Computed values

r²SCAN predicts that CCoEr in #131 has a net moment without 4f moments of 0.00 μB per formula unit.

r²SCAN gives Mn2Si2Sm in #139 a net moment without 4f moments of 0.00 μB per formula unit.

r²SCAN predicts that NdMnSbO in P4/nmm has a net moment without 4f moments of 0.00 μB per formula unit.

r2SCAN+U predicts that Ca2ErO6U in #146 has a net moment without 4f moments of 1 μB per formula unit and a magnetisation without 4f moments of 0.080 T.

r2SCAN+rVV10 predicts that NpRb2S6Tm2 in #12 has a net moment without 4f moments of 0.00 μB per formula unit.

r²SCAN gives Nd5Cu5O13 in P2/m a net moment without 4f moments of 0.00 μB per formula unit.

r2SCAN+U gives Cr2O8TbY in #22 a net moment without 4f moments of 2 μB per formula unit and a magnetisation without 4f moments of 0.15 T.

r²SCAN predicts that DyFe6Sn6 in #63 has a net moment without 4f moments of 0.00 μB per formula unit.